DFT results

Within r2SCAN, Hf2Si (I4/mcm) is found to have a vibrational entropy S_vib at T = 50 K of 8.1 J/(mol K), a vibrational entropy S_vib at T = 100 K of 30.0 J/(mol K), a vibrational entropy S_vib at T = 200 K of 67.5 J/(mol K), a vibrational entropy S_vib at T = 298 K of 93.9 J/(mol K), a vibrational entropy S_vib at T = 600 K of 143.7 J/(mol K) and a vibrational entropy S_vib at T = 1000 K of 181.5 J/(mol K).
Within r2SCAN, the Y-In-Ga compound Y2In3Ga3 (Pmmm) is found to have an E_hull of 60 meV per atom, an atomisation energy per atom of 3.50 eV/atom, a DOS at the Fermi level of 0.40 per eV per atom, a bare electronic specific heat coefficient γ of 7.52 mJ/(mol K²) and a volumetric mass density of 6.94 g/cc.
Within r2SCAN, calcium scandium platinum silicide (Ca2ScPt3Si4) (P-4m2) is found to have an E_hull of 113 meV per atom, an atomisation energy per atom of 5.33 eV/atom, a DOS at the Fermi level of 0.46 per eV per atom, a bare electronic specific heat coefficient γ of 10.8 mJ/(mol K²), a volumetric mass density of 7.45 g/cc and a formation enthalpy with spin-orbit coupling of -0.931 eV/atom.
the Ti-Co compound TiCo5 (Cm) (+1.5% biaxial strain in the (010) plane) was studied in PBEsol+DMFT, where its γ equals 57.126 mJ/(mol K²).
Within r2SCAN, Mg2ZnGa3 (Cm) is found to have an E_hull of 32 meV per atom, an atomisation energy per atom of 2.36 eV/atom, a DOS at the Fermi level of 0.20 per eV per atom, a bare electronic specific heat coefficient γ of 2.82 mJ/(mol K²) and a volumetric mass density of 4.92 g/cc.
In the lab, TiSi2 (face-centred orthorhombic, Fddd) shows a Sommerfeld coefficient of 3.36 mJ/(mol K²) (single crystal, low-temperature heat capacity). C40 TiSi2 (P6222) was studied in PBEsol+DMFT, where its γ equals 3.243 mJ/(mol K²).
Within PET-OMAD-S (machine-learned potential), Cu3Au-type Pd3Pb is found to have a mean linear thermal expansivity at 300 K of 15.69 ×10⁻⁶ K⁻¹, a heat-capacity-weighted average of the mode Grüneisen parameters at 300 K of 2.746, a C_p(300 K) of 100.80 J/(mol K) and an absolute entropy at 298.15 K of 165.60 J/(mol K).
strontium nickel palladium germanide (Sr2NiPd3Ge4) (P-4m2) was studied in r2SCAN, where its E_hull equals 44 meV per atom, its atomisation energy per atom equals 4.24 eV/atom, its DOS at the Fermi level equals 0.49 per eV per atom, its bare electronic specific heat coefficient γ equals 11.6 mJ/(mol K²) and its volumetric mass density equals 7.26 g/cc.
Pt2AgZn2 (P4/mbm) was studied in r2SCAN, where its E_hull equals 83 meV per atom, its atomisation energy per atom equals 3.86 eV/atom, its DOS at the Fermi level equals 0.25 per eV per atom, its bare electronic specific heat coefficient γ equals 2.90 mJ/(mol K²), its volumetric mass density equals 13.47 g/cc and its formation enthalpy with spin-orbit coupling equals -0.395 eV/atom.
the Ni-In compound Ni2In3 (P-3m1) was studied in PBEsol+DMFT, where its γ equals 4.625 mJ/(mol K²).
Within r2SCAN, harmonic, at constant volume, mercury antimonide (HgSb2) (P-3m1) is found to have a C_v (r2SCAN, harmonic, T = 298 K) of 73.8 J/(mol K).
Within PBEsol+DMFT, a (100) slab of ruthenium niobium oxide (RuNbO4) (P-421m) (4.8 Å film) is found to have a γ of 8.754 mJ/(mol K²).
Within PET-OMAD-S (machine-learned potential), calcium lutetium sulfide (CaLuS2) (P4/mmm) is found to have a lowest Γ-point phonon frequency excluding acoustic modes (imaginary reported as negative) of 88.90 1/cm, a mean linear thermal expansivity at 300 K of 11.27 ×10⁻⁶ K⁻¹, an in-plane (⊥ c) coefficient of linear thermal expansion at 300 K of 10.49 ×10⁻⁶ K⁻¹, a CTE ∥ c at 300 K of 12.84 ×10⁻⁶ K⁻¹, a heat-capacity-weighted average of the mode Grüneisen parameters at 300 K of 1.322 and a C_p(300 K) of 93.56 J/(mol K).
the Ca-In-Ga compound CaInGa3 (Pmn21) was studied in r2SCAN, where its E_hull equals 85 meV per atom, its atomisation energy per atom equals 2.92 eV/atom, its DOS at the Fermi level equals 0.19 per eV per atom, its bare electronic specific heat coefficient γ equals 2.20 mJ/(mol K²) and its volumetric mass density equals 5.46 g/cc.
Ba2BiF2 (I4/mmm) was studied in r2SCAN+rVV10, harmonic, at constant volume, where its C_v (r2SCAN, harmonic, T = 298 K) equals 118.5 J/(mol K).
B3 O6 Y1 (P-1) was studied in r2SCAN+rVV10, harmonic, where its upper-to-lower edge frequency ratio of the lowest phonon band gap (r2SCAN, 1 if no gap) equals 1.02, its r2SCAN zero-point vibrational energy equals 114.3 meV per atom and its entropy of lattice vibrations at 298 K at the r2SCAN level equals 126 J/(mol K).
BeCuGaSe3 (Cm) was studied in PBEsol, where its lowest Γ-point phonon frequency excluding acoustic modes (imaginary reported as negative) equals 65.77 1/cm, its mean linear thermal expansivity at 300 K equals 7.593 ×10⁻⁶ K⁻¹, its heat-capacity-weighted average of the mode Grüneisen parameters at 300 K equals 0.890, its C_p(300 K) equals 135.42 J/(mol K) and its absolute entropy at 298.15 K equals 189.54 J/(mol K).
zirconium arsenide (Zr2As5) (Cmcm) was studied in r2SCAN+rVV10, where its E_hull equals 92 meV per atom, its atomisation energy per atom equals 4.65 eV/atom, its DOS at the Fermi level equals 0.36 per eV per atom, its bare electronic specific heat coefficient γ equals 5.95 mJ/(mol K²) and its volumetric mass density equals 6.69 g/cc.
the La-Ru-In compound La4RuIn2 (P21/m) was studied in r2SCAN, where its E_hull equals 76 meV per atom, its atomisation energy per atom equals 4.30 eV/atom, its DOS at the Fermi level equals 0.71 per eV per atom, its bare electronic specific heat coefficient γ equals 11.76 mJ/(mol K²) and its volumetric mass density equals 6.81 g/cc.
B3 Be2 K1 O7 (C2/c) was studied in r2SCAN, where its C_V,m at 50 K equals 26 J/(mol K), its C_V,m at 100 K equals 66 J/(mol K), its C_V,m at 200 K equals 129 J/(mol K), its C_V,m at 298 K equals 178 J/(mol K), its C_V,m at 600 K equals 260 J/(mol K) and its C_V,m at 1000 K equals 296 J/(mol K).
Within r2SCAN, vanadium sulfide (V5S8) (C2/m) is found to have a specific heat capacity at 300 K of 0.568 kJ/(kg K) and an electronic part of the specific heat of 3 J/(mol K).
lithium calcium aluminum oxide (LiCa3Al6O12) (Cmm2) was studied in r2SCAN, quasi-harmonic to first order, at constant pressure, with the electrons' part, if any, where its r2SCAN isobaric heat capacity at 300 K equals 381 J/(mol K).
praseodymium manganese germanide (PrMnGe) (P4/nmm) was studied in r2SCAN, where its E_hull equals 0.0 meV per atom, its DOS at the Fermi level equals 0.06 per eV per atom, its bare electronic specific heat coefficient γ equals 0.42 mJ/(mol K²), its volumetric mass density equals 6.72 g/cc and its total magnetic moment μ_tot excluding 4f electrons equals 0.00 μB per formula unit.
Within r2SCAN+rVV10, rubidium cobalt manganese selenide (Rb2CoMnSe4) (Fddd) is found to have an E_hull of 35 meV per atom, an atomisation energy per atom of 3.52 eV/atom, a DOS at the Fermi level of 0.28 per eV per atom, a bare electronic specific heat coefficient γ of 5.28 mJ/(mol K²) and a volumetric mass density of 4.37 g/cc.